Computed values

Calculations on rhombohedral BiSb3Te3 (R3m) with r²SCAN+rVV10 yield a magnetic moment per formula unit of 0.00 μB.
Calculations on CdSnI6 (R3) with r²SCAN+rVV10 yield a magnetic moment per formula unit of 0.00 μB.
With PBEsol+SOC, we obtain for cubic Co7Ge (Fm-3m) a magnetic moment per formula unit of 9.82 μB.
Calculations on monoclinic Ba2Ru3O10 (C2/m) with r2SCAN yield a magnetic moment per formula unit of 0.09 μB.
With r2SCAN, we obtain for trigonal Sc9Mg3O2 (P-3m1) (remark: the magnetic order is undecided) a magnetic moment per formula unit of 0.58 μB.
Calculations on MnGa2S2O2 (C2) with AM05 (remark: not the ground state) yield a magnetic moment per formula unit of 5.00 μB.
Calculations on triclinic CaTaVO6 (P1) with r²SCAN+rVV10 yield a magnetic moment per formula unit of 0.00 μB.
With r2SCAN, we obtain for tetragonal Y2CoNi3As4 (P-4m2) a magnetic moment per formula unit of 1.54 μB.
With r2SCAN, we obtain for TlSn2Sb (I-42d) a magnetic moment per formula unit of 0.00 μB.
With r2SCAN, we obtain for tetragonal Mg3ZnSe4 (I-42m) a magnetic moment per formula unit of 0.00 μB.
Calculations on hexagonal Ta6Sn3C4 (P-6m2) with r2SCAN yield a magnetic moment per formula unit of 0.00 μB.
Calculations on tetragonal KYV2O7 (P4/mmm) with r2SCAN yield a magnetic moment per formula unit of 0.00 μB.
Calculations on cubic Ti3PdO (Pm-3m) with r²SCAN+rVV10 yield a magnetic moment per formula unit of 1.01 μB.
Calculations on monoclinic Y3C4Cl2 (C2/m) with r²SCAN+rVV10 yield a magnetic moment per formula unit of 0.00 μB.
Calculations on ScMgGeAs (Cmcm) with r2SCAN yield a magnetic moment per formula unit of 0.00 μB.
Calculations on cubic Li2PtAl (F-43m) with r²SCAN+rVV10 yield a magnetic moment per formula unit of 0.00 μB.